CaHfTe3 [Pnma]
functional: PBEsol
volume of the unit cell: 593.1 Å³
number of atoms in the cell: 20

LiSnF3 [Cmc21]
functional: HSE06+D3
volume of the unit cell: 263.2 Å³
number of atoms in the cell: 20
volume per atom: 13.16 Å³

PtRh3Ni2Al6 [I4mm]
functional: r²SCAN
volume of the unit cell (Z = 2): 310.5 Å³

AlVO4 [Cmcm]
functional: r2SCAN+rVV10
volume of the unit cell: 255.2 Å³
number of atoms in the cell: 24

Mn2TaSe6 [C2/m]
functional: r2SCAN+rVV10
volume of the unit cell: 395.1 Å³
number of atoms in the cell: 18

RbSbO3 [Cmmm]
functional: r2SCAN+rVV10
volume of the unit cell (Z = 4): 271.6 Å³

LiMn2O2F3 [Cmcm]
functional: PBE+U
volume of the unit cell: 393.3 Å³
number of formula units Z: 4

Sb16Te3 [R-3m]
functional: r2SCAN+D4
volume of the unit cell (hexagonal axes, 57 atoms): 1784 Å³

Pr2CoCrO6 [R-3]
functional: r²SCAN
remark: doubtful: the cell isn't fully relaxed
volume of the unit cell (hexagonal axes, Z = 3): 343.3 Å³

Lu2MnTiO6 [P21/c]
functional: HSE06
volume of the unit cell (Z = 2): 228.0 Å³

Cs3RbTe2 [P-4m2]
functional: HSE06
volume of the unit cell (6 atoms): 348.5 Å³
volume per atom: 58.08 Å³

VRh2Pd [P4/mmm]
functional: r²SCAN
volume of the unit cell: 55.04 Å³
number of atoms in the cell: 4

KLiZnO2 [C2/m]
functional: r²SCAN
volume of the unit cell: 254.2 Å³
number of atoms in the cell: 20

ordered W0.5Mo0.5Te2 [C2/m]
functional: rev-vdW-DF2
volume of the unit cell: 609.9 Å³
number of atoms in the cell: 24

InGaPAs [R3m]
functional: r2SCAN+D3(BJ)
volume of the unit cell (hexagonal axes): 287.7 Å³
number of formula units Z: 3

Y2B3C2 [Cmmm]
functional: r²SCAN
volume of the unit cell: 169.5 Å³
number of formula units Z: 2
volume per atom: 12.11 Å³

CuO [P42/mmc]
functional: PBE
volume of the unit cell: 45.21 Å³
number of atoms in the cell: 4

MoW4Al [C2/m]
functional: r²SCAN
volume of the unit cell (Z = 2): 188.1 Å³

PtSbTe [Pmn21]
functional: HISS
volume of the unit cell: 146.7 Å³
number of atoms in the cell: 6

Hf4RhCu [Cmmm]
functional: r2SCAN-L
volume of the unit cell (12 atoms): 224.0 Å³

Ge5Si2C [P3m1]
functional: r²SCAN
volume of the unit cell (Z = 1): 154.6 Å³

NbBSe [R-3m]
functional: r2SCAN+D3(BJ)
volume of the unit cell (hexagonal axes, Z = 6): 269.3 Å³

Sc5CN4 [I4/m]
functional: r²SCAN
volume of the unit cell: 233.0 Å³
number of formula units Z: 2
volume per atom: 11.65 Å³

CoCrO4 [Cmcm]
functional: r²SCAN
volume of the unit cell (24 atoms): 280.2 Å³

ZrPd2CoSi4 [Pm]
functional: PET-OMat-S (machine-learned potential)
remark: doubtful: it relaxed to a cell whose proportions differ from the given one's by over 8%
volume of the unit cell (Z = 1): 120.1 Å³

ZnTe [C222]
functional: PBEsol
volume of the unit cell (Z = 6): 299.6 Å³

Co2Al3 [R-3m]
functional: PBEsol
volume of the unit cell (hexagonal axes, 15 atoms): 191.3 Å³

KPbTlBr6 [P312]
functional: r²SCAN
volume of the unit cell (9 atoms): 343.9 Å³
volume per atom: 38.21 Å³

Si5C4Ge [Cm]
functional: PET-OMat-S (machine-learned potential)
volume of the unit cell: 250.1 Å³
number of formula units Z: 2

LiAuSn [P63/mmc]
functional: r²SCAN
volume of the unit cell: 116.1 Å³
number of atoms in the cell: 6

Pr3Rh2Sn7 [Cmmm]
functional: r²SCAN
volume of the unit cell (Z = 2): 605.8 Å³

Hf3Zr2NbN6 [P3m1]
functional: r²SCAN
volume of the unit cell: 139.1 Å³
number of formula units Z: 1